We ran DFT (r2SCAN) on Al1 As2 B1 in P-3m1 and found that its volume of the unit cell (4 atoms) is 61.10 Å³.
We ran DFT (r2SCAN) on Ag4 La5 in C2/m and found that its unit cell volume is 545.6 Å³ and its number of formula units Z is 2.
We ran hybrid DFT (HSE06) on LiBa2AgAs2 in P-6m2 and found that its volume of the unit cell is 164.9 Å³, its number of formula units Z is 1 and its volume per atom is 27.48 Å³.
When Fe3 Rh1 in Fm-3m is calculated with DFT (r2SCAN), the unit-cell volume (16 atoms) is 201.1 Å³.
We ran r2SCAN+rVV10 on Ni1 V4 in Fmmm and found that its volume of the unit cell (Z = 4) is 251.3 Å³ and its volume per atom is 12.57 Å³.
We ran DFT (PBEsol) on ScTaCo in P4/nbm and found that its conventional cell volume is 389.4 Å³ and its number of formula units Z is 8.
We ran r2SCAN+rVV10 on Ca3 Pb1 S4 in I4/mmm and found that its volume of the unit cell is 381.0 Å³ and its number of atoms in the cell is 16.
When CsBr3 in P63/mmc is calculated with HSE06+D3, the volume of the conventional unit cell (Z = 2) is 268.8 Å³ and the volume per atom is 33.60 Å³.
When N7 Ta1 Zr4 in C2 is calculated with HSEsol, the volume of the conventional unit cell is 276.7 Å³ and the number of atoms in the cell is 24.
When Ag3 Au3 Cu2 in P-4m2 is calculated with DFT (PBE), the unit-cell volume (Z = 1) is 131.9 Å³.
We ran hybrid DFT (HSE06) on As1 Ge1 La4 Te2 in P2/m and found that its conventional cell volume (Z = 1) is 256.3 Å³.
When Cl4 H4 N4 in P-1 is calculated with r2SCAN+rVV10, the cell volume V is 188.5 Å³ and the number of formula units Z is 1.
When CaPt3Al2 in P6/mmm is calculated with DFT (PBEsol), the unit-cell volume (6 atoms) is 104.4 Å³.
When Ag2 Cl6 Ge1 Sr1 in R3 is calculated with DFT (PBEsol), the unit cell volume (hexagonal axes) is 761.3 Å³, the number of formula units Z is 3 and the volume per atom is 25.38 Å³.
When CaAl2Si2O7(OH)2·H2O in Cmcm is calculated with rVV10, the volume of the conventional unit cell (76 atoms) is 694.6 Å³.
We ran rev-vdW-DF2 on GaAlAs2 in P63mc and found that its cell volume (8 atoms) is 179.7 Å³.
We ran PET-MAD-S 1.6 (machine-learned potential) on As1 In4 P3 in P-43m and found that its unit cell volume (8 atoms) is 211.1 Å³ and its volume per atom is 26.38 Å³.
When Cd1 Mg1 Te2 in P4/mmm is calculated with PET-OMAD-S (machine-learned potential), the volume of the conventional unit cell is 105.5 Å³ and the number of formula units Z is 1.
When Cs2SO4 in Pnma is calculated with r2SCAN+D4, the unit cell volume (28 atoms) is 559.7 Å³ and the volume per atom is 19.99 Å³.
We ran DFT (r2SCAN) on F6 Pd1 Zn1 in R-3 and found that its unit cell volume (hexagonal axes) is 289.9 Å³ and its number of formula units Z is 3.
We ran DFT (r2SCAN) on H6 Lu1 Re1 Sr1 in F-43m and found that its unit cell volume (Z = 4) is 384.5 Å³.
When Co9 Fe1 in Amm2 is calculated with DFT (PBE), the volume of the unit cell is 219.1 Å³ and the number of formula units Z is 2.
When Cd2SiS4 in I-4 is calculated with DFT (r2SCAN), the unit-cell volume is 324.9 Å³, the number of atoms in the cell is 14 and the volume per atom is 23.21 Å³.
We ran DFT (r2SCAN) on Cl1 O8 Pr3 Si2 in C2/c and found that its unit cell volume is 805.8 Å³ and its number of atoms in the cell is 56.
We ran DFT (PBEsol) on Cl1 Sc1 Te3 Zn2 in P-6m2 and found that its cell volume (Z = 1) is 162.7 Å³.
When Ag1 As2 Li1 Ra1 in F222 is calculated with DFT (PBEsol), the unit-cell volume (20 atoms) is 455.3 Å³.
We ran SevenNet-l3i5 (machine-learned potential) on C2 Hf3 N2 Zr1 in P-6m2 and found that its volume of the conventional unit cell is 99.47 Å³ and its number of atoms in the cell is 8.
When Cr2 Mo1 V8 in C2/m is calculated with DFT (r2SCAN), the volume of the conventional unit cell is 290.6 Å³, the number of atoms in the cell is 22 and the volume per atom is 13.21 Å³.
We ran SevenNet-l3i5 (machine-learned potential) on B5 N1 P1 Sb3 in Cm and found that its unit-cell volume is 298.0 Å³ and its number of formula units Z is 2.
When Er2 Ni1 Sn6 in Cmmm is calculated with DFT (r2SCAN), the unit cell volume is 430.6 Å³ and the number of atoms in the cell is 18.
When Ga2 La1 Ni4 Y1 in P-6m2 is calculated with DFT (r2SCAN), the unit-cell volume (8 atoms) is 138.2 Å³ and the volume per atom is 17.28 Å³.
We ran DFT (r2SCAN) on Hg3Se2Te in C2 and found that its volume of the unit cell is 356.5 Å³, its number of atoms in the cell is 12 and its volume per atom is 29.71 Å³.